When MoAg3 (Pmmm) is calculated with SG4, the unit cell volume is 64.95 Å³ and the number of formula units Z is 1.
We ran r²SCAN on KBa2HfTaO7 (P4/nmm) and found that its cell volume is 367.2 Å³ and its number of formula units Z is 2.
When Cu2HgGeSeTe3 (Cm) is calculated with PBEsol, the volume of the unit cell is 426.6 Å³ and the number of atoms in the cell is 16.
We ran r²SCAN on Ir2In3 (P-3m1) and found that its cell volume V (Z = 1) is 97.15 Å³.
We ran HSE06 on Cs3KEu4Mo8O32 (P1) and found that its cell volume is 851.0 Å³, its number of atoms in the cell is 48 and its volume per atom is 17.73 Å³.
When ScAlSi2O7 (C2) is calculated with r2SCAN+rVV10, the conventional cell volume (22 atoms) is 227.9 Å³.
When Rh4As4Te3S (Cm) is calculated with HISS, the cell volume V is 460.6 Å³ and the number of formula units Z is 2.
When RbLi2F3 (Immm) is calculated with mBEEF, the volume of the conventional unit cell is 147.8 Å³ and the number of atoms in the cell is 12.
When NaPbLaBr6 (P3) is calculated with AM05, the conventional cell volume is 260.4 Å³ and the number of formula units Z is 1.
We ran HSE06 on Hf2Ti2O (P4/mmm) and found that its volume of the conventional unit cell is 80.59 Å³, its number of formula units Z is 1 and its volume per atom is 16.12 Å³.
When Pd2CuZn (P4mm) is calculated with OFR2, the unit-cell volume (Z = 1) is 53.59 Å³.
We ran r²SCAN on NiVOSeBr (Pmmn) and found that its unit cell volume is 190.2 Å³ and its number of atoms in the cell is 10.
When double perovskite Sr2AlSbO6 is calculated with r²SCAN, the volume of the conventional unit cell (Z = 4) is 469.2 Å³.
When CsRbSiO3 (C2/m) is calculated with r²SCAN, the volume of the conventional unit cell (24 atoms) is 470.4 Å³.
We ran HSE06 on Sr2ZnCd3Pb2Si2 (C2) and found that its volume of the unit cell is 514.5 Å³, its number of atoms in the cell is 20 and its volume per atom is 25.72 Å³.
When Ni2SnO4 (Fd-3m) is calculated with SevenNet-l3i5 (machine-learned potential) (remark: not the ground state), the volume of the unit cell is 634.7 Å³ and the number of atoms in the cell is 56.
We ran PBEsol on Hf3VNi4 (P4/mmm) and found that its conventional cell volume (Z = 1) is 116.2 Å³ and its volume per atom is 14.52 Å³.
We ran r²SCAN on Ba5Sb3P (Cmc21) and found that its unit cell volume is 1430 Å³, its number of atoms in the cell is 36 and its volume per atom is 39.71 Å³.
When AuPd2InSn2 (P-3m1) is calculated with PBEsol, the unit-cell volume (6 atoms) is 116.2 Å³.
When MnRuF5 (P-1) is calculated with r2SCAN+U, the cell volume is 190.5 Å³ and the number of formula units Z is 2.
When NbSiSb (P4/nmm) is calculated with r2SCAN+rVV10, the volume of the conventional unit cell is 108.8 Å³, the number of formula units Z is 2 and the volume per atom is 18.14 Å³.
We ran r2SCAN+rVV10 on CsLiCdTe2 (I-4m2) and found that its volume of the unit cell (10 atoms) is 333.3 Å³.
When Sc3AlN4 (C2/m) is calculated with PBEsol, the cell volume V is 168.4 Å³, the number of formula units Z is 2 and the volume per atom is 10.52 Å³.
We ran r²SCAN on Sr2Mg10Hg2Pb7 (I4mm) and found that its volume of the unit cell is 1183 Å³ and its number of atoms in the cell is 42.
We ran PBEsol on PbCdSn2Se4 (I4/mmm) and found that its volume of the conventional unit cell is 413.9 Å³ and its number of formula units Z is 2.
When CdGaAlSe4 (I-4) is calculated with r²SCAN, the conventional cell volume (Z = 2) is 365.8 Å³.
When 3R-MoSSe (R3m) is calculated with PBE+D3(BJ), the volume of the conventional unit cell (hexagonal axes) is 165.5 Å³ and the number of formula units Z is 3.
When SrRu2O6 (P-31m) is calculated with rev-vdW-DF2, the conventional cell volume (Z = 1) is 122.7 Å³.
When Y3Rh2Pt (P4/mmm) is calculated with r2SCAN+SOC, the volume of the conventional unit cell is 121.9 Å³ and the number of formula units Z is 1.
We ran HSE06 on BiTaO4 (P-1) and found that its unit cell volume is 327.8 Å³ and its number of atoms in the cell is 24.
When CsLiCdO2 (P3m1) is calculated with vdW-DF-cx, the conventional cell volume (5 atoms) is 84.06 Å³.
When Ba2N6BrCl (Pm) is calculated with r²SCAN, the unit cell volume is 200.6 Å³ and the number of formula units Z is 1.